DFT results

| Formula | Symmetry | System | Functional | Remark | Result |
|---|---|---|---|---|---|
| Fe2CrO5 | C2/c, no. 15 | - | r2SCAN+U | - | elastic constant (C11) 302 GPa; elastic constant (C12) 141 GPa; elastic constant (C13) 162 GPa; elastic constant (C22) 337 GPa; elastic constant (C23) 128 GPa; elastic constant (C33) 351 GPa |
| AgPuSe2 | P-42_1m, no. 113 | - | r2SCAN+rVV10 | - | hole mass (in the ab plane) 1.2 m_e; hole mass (along c) 1.5 m_e |
| potassium beryllium oxalate | Pnma, no. 62 | T = 300 K | DFT (r2SCAN) | - | lattice thermal conductivity within one 100 nm grain (a) 0.74 W/(m K); lattice thermal conductivity within one 100 nm grain (b) 0.85 W/(m K); lattice thermal conductivity within one 100 nm grain (c) 1.0 W/(m K) |
| TaNb2Pd8 | C2/m, no. 12 | - | DFT (r2SCAN) | - | states at the Fermi level per eV per atom of its element (Ta 5d) 0.84; states at the Fermi level per eV per atom of its element (Nb 4d) 1.54; states at the Fermi level per eV per atom of its element (Pd 4d) 0.31 |
| Cu2CdSnTe2S2 | Fmm2 | Cu vacancy | hybrid DFT (HSE06) | - | transition level above valence band (0/-1) 0.03 eV; transition level below conduction band (0/-1) 0.53 eV |
| cubic perovskite KUO3 | - | - | r2SCAN+U | - | shear modulus 72 GPa |
| Ta5Al | Cmmm, no. 65 | - | DFT (PBEsol) | - | lowest optical phonon at the zone centre (negative if imaginary) 66.87 cm⁻¹ |
| ZnBeS2 | P3m1, no. 156 | T = 300 K | DFT (r2SCAN) | - | lattice thermal conductivity 27 W/(m K); isotopically pure lattice thermal conductivity 29 W/(m K); lattice thermal conductivity in 100 nm grains 12 W/(m K); lattice thermal diffusivity 13 mm²/s; isochoric heat capacity 2.02 MJ/(m³ K); heat capacity weighted anharmonic linewidth percent of frequency 0.76 |
| Mg2CuInSe4 | I-42m, no. 121 | using the Mg2CuGaSe4 cell parameters | hybrid DFT (HSE06) | - | computed smallest direct gap 2.055 eV |
| GdIr3Pt2 | P6/mmm, no. 191 | - | hybrid DFT (HSE06) | - | elastic constant C13 146.4 GPa; elastic constant C33 479.0 GPa; elastic constant C44 114.5 GPa; largest spin moment on one atom 7.072 μB; Poisson's ratio (Hill average) 0.303; longitudinal speed of sound in a polycrystal 4.641 km/s |
| C49 zirconium disilicide | - | T = 600 K | DFT (r2SCAN) | metallic, and in good metals electrons carry most of the heat; by r2SCAN, their part is 43 W/(m K) at 300 K; the lattice part leaves out scattering by electrons, so may be too high | lattice thermal conductivity 11 W/(m K); isotopically pure lattice thermal conductivity 11 W/(m K); lattice thermal conductivity in 100 nm grains 7.7 W/(m K); lattice thermal diffusivity 4.5 mm²/s; isochoric heat capacity 2.39 MJ/(m³ K); heat capacity weighted anharmonic linewidth percent of frequency 1.4 |
| InAlCl6 | C2, no. 5 | +1.5% uniaxial deformation along [100] | PBEsol+D3(BJ) | - | median energy of the optical transitions 8.979 eV; energy relative to the unstrained cell 0.477 meV/atom; uniaxial stress, positive in tension 0.670 GPa |
| Al2Si2O7 | C2/c, no. 15 | - | DFT (r2SCAN) | - | volume 10.5 Å³/atom |
| delafossite silver gallate | R-3m, no. 166 | Sr_Ag defect | hybrid DFT (HSE06) | further charges may be stable | transition level above valence band (+1/0) 1.98 eV; transition level below conduction band (+1/0) 0.04 eV |
| C4H10N8O8 | P2_1/c, no. 14 | - | r2SCAN+rVV10 shifted to the HSE06 gap | - | refractive index at long wavelengths 1.73; electronic permittivity 2.98; refractive index at 589 nm 1.76; birefringence at long wavelengths 0.228; birefringence at 589 nm 0.245; Abbe number 28 |
| ZrNiIrGa | I-4m2 | - | DFT (r2SCAN) | - | nearest neighbours (Ni–Ga) 2.73 Å; nearest neighbours (Zr–Ir) 2.73 Å; nearest neighbours (Zr–Ni) 2.73 Å |